Computed values

Within DFT (r2SCAN), monoclinic PtAu2Sn8 (C2/m) (remark: metallic, and in good metals electrons carry most of the heat) is found to have a Pugh's ratio B/G of 3.86, a longitudinal wave speed cL of 3.04 km s⁻¹, a shear-wave speed cs of 1.33 km s⁻¹, a vm of 1.51 km s⁻¹, a Debye temp. of 153 K and a minimum lattice thermal conductivity κ_min of 0.37 W/(m·K).
Within DFT (r2SCAN), tetragonal Mn6NiRh (P4/mmm) (remark: metallic, and in good metals electrons carry most of the heat) is found to have a Pugh's ratio B/G of 1.55, a longitudinal wave speed cL of 5.31 km s⁻¹, a shear-wave speed cs of 3.13 km s⁻¹, a vm of 3.46 km s⁻¹, a Debye temp. of 434 K and a minimum lattice thermal conductivity κ_min of 1.1 W/(m·K).
orthorhombic La3Ga8Al3 (Immm) was studied in DFT (r2SCAN) (remark: metallic, and in good metals electrons carry most of the heat), where its Pugh's ratio B/G equals 1.58, its longitudinal wave speed cL equals 4.69 km s⁻¹, its shear-wave speed cs equals 2.75 km s⁻¹, its vm equals 3.05 km s⁻¹, its Debye temp. equals 333 K and its minimum lattice thermal conductivity κ_min equals 0.76 W/(m·K).
monoclinic TlSbSe2 (P2_1/m) was studied in r2SCAN+rVV10, where its Pugh's ratio B/G equals 2.16, its longitudinal wave speed cL equals 2.69 km s⁻¹, its shear-wave speed cs equals 1.44 km s⁻¹, its vm equals 1.61 km s⁻¹, its Debye temp. equals 158 K and its minimum lattice thermal conductivity κ_min equals 0.34 W/(m·K).
triclinic MgFeAlCr3O8 (P1) was studied in r2SCAN+U, where its Pugh's ratio B/G equals 2.40, its longitudinal wave speed cL equals 8.13 km s⁻¹, its shear-wave speed cs equals 4.21 km s⁻¹, its vm equals 4.71 km s⁻¹, its Debye temp. equals 646 K and its minimum lattice thermal conductivity κ_min equals 2.0 W/(m·K).
CaPtAl9 (P63/mmc) was studied in DFT (r2SCAN) (remark: metallic, and in good metals electrons carry most of the heat), where its Pugh's ratio B/G equals 2.47, its longitudinal wave speed cL equals 5.71 km s⁻¹, its shear-wave speed cs equals 2.92 km s⁻¹, its vm equals 3.28 km s⁻¹, its Debye temp. equals 369 K and its minimum lattice thermal conductivity κ_min equals 0.92 W/(m·K).
tetragonal NbRu was studied in DFT (r2SCAN) (remark: metallic, and in good metals electrons carry most of the heat), where its Pugh's ratio B/G equals 4.28, its longitudinal wave speed cL equals 5.66 km s⁻¹, its shear-wave speed cs equals 2.39 km s⁻¹, its vm equals 2.70 km s⁻¹, its Debye temp. equals 321 K and its minimum lattice thermal conductivity κ_min equals 0.92 W/(m·K).
Within r2SCAN+rVV10, triclinic C8H20N6NiS2 (P-1) is found to have a Pugh's ratio B/G of 2.66, a longitudinal wave speed cL of 3.78 km s⁻¹, a shear-wave speed cs of 1.89 km s⁻¹, a vm of 2.12 km s⁻¹, a Debye temp. of 306 K and a minimum lattice thermal conductivity κ_min of 0.99 W/(m·K).
trigonal NbV3C2P2 (P3m1) was studied in DFT (r2SCAN) (remark: metallic, and in good metals electrons carry most of the heat), where its Pugh's ratio B/G equals 1.50, its longitudinal wave speed cL equals 8.67 km s⁻¹, its shear-wave speed cs equals 5.15 km s⁻¹, its vm equals 5.70 km s⁻¹, its Debye temp. equals 748 K and its minimum lattice thermal conductivity κ_min equals 2.0 W/(m·K).
pyrargyrite (Ag3SbS3) (R3c) was studied in DFT (r2SCAN), where its Pugh's ratio B/G equals 4.36, its longitudinal wave speed cL equals 2.65 km s⁻¹, its shear-wave speed cs equals 1.11 km s⁻¹, its vm equals 1.25 km s⁻¹, its Debye temp. equals 132 K and its minimum lattice thermal conductivity κ_min equals 0.34 W/(m·K).
Within r2SCAN+rVV10, monoclinic C13H11ClO3 (P2_1) is found to have a Pugh's ratio B/G of 2.14, a longitudinal wave speed cL of 3.60 km s⁻¹, a shear-wave speed cs of 1.93 km s⁻¹, a vm of 2.16 km s⁻¹, a Debye temp. of 302 K and a minimum lattice thermal conductivity κ_min of 0.92 W/(m·K).
monoclinic Y2CuAl2 (C2/m) was studied in DFT (r2SCAN) (remark: metallic, and in good metals electrons carry most of the heat), where its Pugh's ratio B/G equals 1.73, its longitudinal wave speed cL equals 5.42 km s⁻¹, its shear-wave speed cs equals 3.10 km s⁻¹, its vm equals 3.44 km s⁻¹, its Debye temp. equals 367 K and its minimum lattice thermal conductivity κ_min equals 0.83 W/(m·K).
orthorhombic MgCrB4 (Pbam) was studied in DFT (r2SCAN), where its Pugh's ratio B/G equals 1.18, its longitudinal wave speed cL equals 10.2 km s⁻¹, its shear-wave speed cs equals 6.44 km s⁻¹, its vm equals 7.09 km s⁻¹, its Debye temp. equals 1014 K and its minimum lattice thermal conductivity κ_min equals 3.0 W/(m·K).
Within DFT (r2SCAN), tetragonal BaAg3In4 (P4/mmm) (remark: metallic, and in good metals electrons carry most of the heat) is found to have a Pugh's ratio B/G of 2.98, a longitudinal wave speed cL of 3.18 km s⁻¹, a shear-wave speed cs of 1.53 km s⁻¹, a vm of 1.72 km s⁻¹, a Debye temp. of 173 K and a minimum lattice thermal conductivity κ_min of 0.40 W/(m·K).
orthorhombic La2Au5Al5 (Pmmm) was studied in DFT (r2SCAN) (remark: metallic, and in good metals electrons carry most of the heat), where its Pugh's ratio B/G equals 2.10, its longitudinal wave speed cL equals 4.30 km s⁻¹, its shear-wave speed cs equals 2.32 km s⁻¹, its vm equals 2.59 km s⁻¹, its Debye temp. equals 285 K and its minimum lattice thermal conductivity κ_min equals 0.68 W/(m·K).
Within DFT (r2SCAN), monoclinic RhPt2Bi4 (C2/m) (remark: metallic, and in good metals electrons carry most of the heat) is found to have a Pugh's ratio B/G of 2.56, a longitudinal wave speed cL of 3.21 km s⁻¹, a shear-wave speed cs of 1.63 km s⁻¹, a vm of 1.83 km s⁻¹, a Debye temp. of 188 K and a minimum lattice thermal conductivity κ_min of 0.43 W/(m·K).
Within DFT (r2SCAN), tetragonal Sc2Mg2Pd (I4/mmm) (remark: metallic, and in good metals electrons carry most of the heat) is found to have a Pugh's ratio B/G of 1.73, a longitudinal wave speed cL of 5.33 km s⁻¹, a shear-wave speed cs of 3.05 km s⁻¹, a vm of 3.38 km s⁻¹, a Debye temp. of 365 K and a minimum lattice thermal conductivity κ_min of 0.83 W/(m·K).
Within DFT (r2SCAN), monoclinic LiTbP4O12 (C2/c) is found to have a Pugh's ratio B/G of 1.59, a longitudinal wave speed cL of 5.58 km s⁻¹, a shear-wave speed cs of 3.26 km s⁻¹, a vm of 3.62 km s⁻¹, a Debye temp. of 467 K and a minimum lattice thermal conductivity κ_min of 1.3 W/(m·K).
monoclinic TaVTe4 (P2/m) was studied in r2SCAN+rVV10 (remark: metallic, and in good metals electrons carry most of the heat), where its Pugh's ratio B/G equals 1.56, its longitudinal wave speed cL equals 2.73 km s⁻¹, its shear-wave speed cs equals 1.60 km s⁻¹, its vm equals 1.78 km s⁻¹, its Debye temp. equals 175 K and its minimum lattice thermal conductivity κ_min equals 0.36 W/(m·K).
Within r2SCAN+rVV10, orthorhombic La3SbP2 (Immm) (remark: metallic, and in good metals electrons carry most of the heat) is found to have a Pugh's ratio B/G of 1.65, a longitudinal wave speed cL of 4.74 km s⁻¹, a shear-wave speed cs of 2.75 km s⁻¹, a vm of 3.05 km s⁻¹, a Debye temp. of 292 K and a minimum lattice thermal conductivity κ_min of 0.59 W/(m·K).
hexagonal MnMoN2 (P6_3/mmc) was studied in DFT (r2SCAN), where its Pugh's ratio B/G equals 1.95, its longitudinal wave speed cL equals 7.68 km s⁻¹, its shear-wave speed cs equals 4.24 km s⁻¹, its vm equals 4.72 km s⁻¹, its Debye temp. equals 653 K and its minimum lattice thermal conductivity κ_min equals 1.9 W/(m·K).
Ba2CoTiO6 (C2/m) was studied in r2SCAN+U, where its Pugh's ratio B/G equals 2.35, its longitudinal wave speed cL equals 5.68 km s⁻¹, its shear-wave speed cs equals 2.96 km s⁻¹, its vm equals 3.31 km s⁻¹, its Debye temp. equals 416 K and its minimum lattice thermal conductivity κ_min equals 1.1 W/(m·K).
When Sn (I41/amd) is measured, the longitudinal speed of sound is 3.32 km/s (298 K), the transverse speed of sound is 1600 m/s, or 1.6 km/s (298 K, approximate typical value) and the Debye temperature is 196 K (calorimetric). Within DFT (r2SCAN), simple hexagonal Sn (remark: metallic, and in good metals electrons carry most of the heat) is found to have a Pugh's ratio B/G of 2.09, a longitudinal wave speed cL of 3.51 km s⁻¹, a shear-wave speed cs of 1.90 km s⁻¹, a vm of 2.12 km s⁻¹, a Debye temp. of 209 K and a minimum lattice thermal conductivity κ_min of 0.45 W/(m·K).
triclinic Pt2VS6 (P-1) was studied in r2SCAN+rVV10, where its Pugh's ratio B/G equals 1.91, its longitudinal wave speed cL equals 3.51 km s⁻¹, its shear-wave speed cs equals 1.95 km s⁻¹, its vm equals 2.17 km s⁻¹, its Debye temp. equals 240 K and its minimum lattice thermal conductivity κ_min equals 0.57 W/(m·K).